First-principles data

## Ag₆GeO₄(SO₄) (I4₁/amd)
r2SCAN results
unit cell volume: 891.5 Å³
number of atoms in the cell: 64
volume per atom: 13.93 Å³

## InAl₅N₅As (P3m1)
r2SCAN results
unit cell volume (Z = 1): 153.7 Å³

## La₂Al₃Ge (Pmm2)
OFR2 results
unit cell volume (Z = 1): 144.1 Å³

## WV₂CrN₄ (Cmmm)
PBEsol results
unit cell volume: 142.9 Å³
number of atoms in the cell: 16

## LaY₂In₉ (P4/mmm)
r2SCAN results
unit cell volume: 304.8 Å³
number of atoms in the cell: 12

## Al₆Ge₅ (R3̄c)
r2SCAN results
unit cell volume (hexagonal axes): 1326 Å³
number of atoms in the cell: 66
volume per atom: 20.09 Å³

## AgZn2GaS4 (I-42m)
r2SCAN results
unit cell volume: 328.0 Å³
number of formula units Z: 2
volume per atom: 20.50 Å³

## Sc₇Ga₂Te₂ (Imm2)
r2SCAN+rVV10 results
unit cell volume (22 atoms): 495.9 Å³

## Au₂GeTe₃ (Cmc2₁)
rVV10 results
remark: doubtful: the cells may differ in a second way, such as a distortion that only some of them made, so their differences needn't come from the stated change
unit cell volume (Z = 4): 770.4 Å³

## Zr₂MoW₃N₆ (Cm)
PET-MAD-S 1.6 (machine-learned potential) results
unit cell volume: 259.2 Å³
number of formula units Z: 2

## Sr₂CuCoN₂ (P4₂/mnm)
r2SCAN results
unit cell volume: 205.6 Å³
number of formula units Z: 2

## C18H12N4 (P-1)
r2SCAN+D3(BJ) results
unit cell volume: 357.6 Å³
number of formula units Z: 1

## ZnGa₂Te₃Se (P1)
r2SCAN+rVV10 results
unit cell volume (Z = 1): 199.4 Å³
volume per atom: 28.49 Å³

## NaTlS2 (R-3m)
r2SCAN+rVV10 results
unit cell volume (hexagonal axes, 12 atoms): 261.8 Å³

## Mo₇Si₃ (Pmc2₁)
r2SCAN results
unit cell volume (80 atoms): 1157 Å³
volume per atom: 14.46 Å³

## CsPt₂Se₃ (R3̄m)
PET-MAD-S 1.6 (machine-learned potential) results
unit cell volume (hexagonal axes, 36 atoms): 1059 Å³

## Li₂TlPO₄ (I4̄2m)
r2SCAN+D3(BJ) results
unit cell volume (16 atoms): 198.2 Å³

## CdRuPdIn (F-43m)
HISS+SOC results
unit cell volume (Z = 4): 263.4 Å³

## PtAg (P6̄m2)
r2SCAN results
unit cell volume (Z = 1): 32.12 Å³

## Sn3Ge4Si3 (Cm)
revTPSS results
unit cell volume: 510.8 Å³
number of formula units Z: 2
volume per atom: 25.54 Å³

## Ba₂ScO₄ (I4/mmm)
r2SCAN results
unit cell volume (Z = 2): 232.5 Å³
volume per atom: 16.61 Å³

## SnSi3 (P3m1)
PET-OMat-S (machine-learned potential) results
unit cell volume: 95.73 Å³
number of formula units Z: 1

## Na4PdPtSe4 (Cm)
PBEsol results
unit cell volume: 444.8 Å³
number of formula units Z: 2
volume per atom: 22.24 Å³

## MoN (molybdenum mononitride) (P6₃/mmc)
MACE-MPA-0 (machine-learned potential) results
unit cell volume: 79.48 Å³
number of formula units Z: 4

## Ga₆As₄PSb (P1)
HSE06 results
unit cell volume: 283.6 Å³
number of atoms in the cell: 12

## Sr₈SiGe₃O₁₆ (P1)
r2SCAN results
unit cell volume: 413.1 Å³
number of formula units Z: 1

## DyIr3B2 (P6/mmm)
r2SCAN results
unit cell volume (6 atoms): 79.92 Å³

## In₂Bi₂Se₅ (P3̄m1)
r2SCAN+D3(BJ) results
unit cell volume: 243.9 Å³
number of atoms in the cell: 9
volume per atom: 27.10 Å³

## VTi₂Si₂C₅ (P3m1)
SOGGA11 results
unit cell volume (Z = 1): 117.1 Å³

## LaCuMnGe₂ (I4̄m2)
PBEsol results
unit cell volume (10 atoms): 180.2 Å³

## Y₂Al (I4/mmm)
r2SCAN results
unit cell volume: 162.4 Å³
number of formula units Z: 2

## FeIrAs₆ (C2/m)
r2SCAN results
unit cell volume (Z = 4): 596.2 Å³